1. NbPt2Se3Te3 in Cm: HSE06 hybrid DFT theoretical band gap Eg 0.00 eV